Experimentally, CdSe (P63mc) has a linear thermal expansion coefficient of 3.8 10⁻⁶/K (300 K), a linear thermal expansion coefficient of 4.4 10⁻⁶/K (wurtzite, in the basal plane, 300 K), a heat capacity of 49.43 J/(mol K) (wurtzite (α), 298.15 K) and a standard entropy of 85.6 J/(mol K) (α, 298.15 K, second-law evaluation, uncertainty 5, Knudsen effusion vapour pressure).
Task: estimate the DFT (PBEsol) result for wurtzite cadmium(II) selenide (CdSe) [#186].
Answer: lowest optical phonon frequency at Γ (imaginary shown as negative) 29.81 1/cm, average linear CTE at 300 K 3.407 10⁻⁶/K, in-plane (⊥ c) coefficient of linear thermal expansion at 300 K 3.853 10⁻⁶/K, Grüneisen parameter at 300 K 0.377, Cp(300 K) 48.18 J/(mol K) and absolute entropy at 298.15 K 86.56 J/(mol K)

Q: What does DFT (PBEsol) give for BaHgO2 [#166]?
A: The lowest optical phonon frequency at Γ (imaginary shown as negative) is 76.00 1/cm, the average linear CTE at 300 K is 6.572 10⁻⁶/K, the in-plane (⊥ c) coefficient of linear thermal expansion at 300 K is 7.487 10⁻⁶/K, the linear thermal expansivity along c at 300 K is 4.742 10⁻⁶/K, the Grüneisen parameter at 300 K is 0.607 and the Cp(300 K) is 87.68 J/(mol K).

Task: estimate the DFT (LDA) result for Be5Pd [#216].
Answer: lowest optical phonon frequency at Γ (imaginary shown as negative) 288.5 1/cm, average linear CTE at 300 K 10.39 10⁻⁶/K, Grüneisen parameter at 300 K 1.538, Cp(300 K) 103.74 J/(mol K) and absolute entropy at 298.15 K 79.44 J/(mol K)

Task: estimate the DFT (PBEsol) result for BePd2 [#139].
Answer: lowest optical phonon frequency at Γ (imaginary shown as negative) 109.0 1/cm, average linear CTE at 300 K 10.63 10⁻⁶/K, in-plane (⊥ c) coefficient of linear thermal expansion at 300 K 11.23 10⁻⁶/K, linear thermal expansivity along c at 300 K 9.433 10⁻⁶/K, Grüneisen parameter at 300 K 2.034 and Cp(300 K) 68.04 J/(mol K)

Task: estimate the PET-OMAD-S (machine-learned potential) result for SrCu2Si2 [#139].
Answer: lowest optical phonon frequency at Γ (imaginary shown as negative) 92.44 1/cm, average linear CTE at 300 K 15.52 10⁻⁶/K, Grüneisen parameter at 300 K 1.764, Cp(300 K) 117.65 J/(mol K) and absolute entropy at 298.15 K 153.15 J/(mol K)

Q: What does PET-OMAD-S (machine-learned potential) give for antiperovskite Sc3InC [#221]?
A: The lowest optical phonon frequency at Γ (imaginary shown as negative) is 138.2 1/cm, the average linear CTE at 300 K is 7.657 10⁻⁶/K, the Grüneisen parameter at 300 K is 1.151, the Cp(300 K) is 109.95 J/(mol K) and the absolute entropy at 298.15 K is 133.00 J/(mol K).

Task: estimate the PET-OMAD-S (machine-learned potential) result for Heusler ScPd2Al [Fm-3m].
Answer: lowest optical phonon frequency at Γ (imaginary shown as negative) 95.68 1/cm, average linear CTE at 300 K 14.18 10⁻⁶/K, Grüneisen parameter at 300 K 2.271, Cp(300 K) 96.64 J/(mol K) and absolute entropy at 298.15 K 141.92 J/(mol K)

Experiment gives Pd3Sn (Pm-3m) a linear thermal expansion coefficient of 12.8 10⁻⁶/K (293 K).
Q: What does DFT (PBEsol) give for L12 Pd3Sn [#221]?
A: The lowest optical phonon frequency at Γ (imaginary shown as negative) is 114.3 1/cm, the average linear CTE at 300 K is 12.04 10⁻⁶/K, the Grüneisen parameter at 300 K is 2.557, the Cp(300 K) is 98.80 J/(mol K) and the absolute entropy at 298.15 K is 151.48 J/(mol K).

Q: What does DFT (PBEsol) give for LiRhGa2 [#225]?
A: The lowest optical phonon frequency at Γ (imaginary shown as negative) is 165.9 1/cm, the average linear CTE at 300 K is 14.70 10⁻⁶/K, the Grüneisen parameter at 300 K is 1.921, the Cp(300 K) is 93.88 J/(mol K) and the absolute entropy at 298.15 K is 127.36 J/(mol K).

Q: What does PET-OMAD-S (machine-learned potential) give for TiVC2 [#123]?
A: The lowest optical phonon frequency at Γ (imaginary shown as negative) is 278.8 1/cm, the average linear CTE at 300 K is 9.261 10⁻⁶/K, the in-plane (⊥ c) coefficient of linear thermal expansion at 300 K is 10.01 10⁻⁶/K, the linear thermal expansivity along c at 300 K is 7.754 10⁻⁶/K, the Grüneisen parameter at 300 K is 2.273 and the Cp(300 K) is 70.44 J/(mol K).

Q: What does DFT (PBEsol) give for YCo2B2 [#139]?
A: The lowest optical phonon frequency at Γ (imaginary shown as negative) is 168.3 1/cm, the average linear CTE at 300 K is 6.884 10⁻⁶/K, the Grüneisen parameter at 300 K is 1.062, the Cp(300 K) is 98.50 J/(mol K) and the absolute entropy at 298.15 K is 97.10 J/(mol K).

Experimentally, SrH2 (Pnma) has a heat capacity of 9.61 cal/(mol K) (298.15 K) and a standard entropy of 11.9 cal/(mol K) (298.15 K).
Q: What does PET-OMAD-S (machine-learned potential) give for strontium dihydride (SrH2) [#225]?
A: The lowest optical phonon frequency at Γ (imaginary shown as negative) is 631.0 1/cm, the average linear CTE at 300 K is 14.31 10⁻⁶/K, the Grüneisen parameter at 300 K is 1.107, the Cp(300 K) is 42.57 J/(mol K) and the absolute entropy at 298.15 K is 48.72 J/(mol K).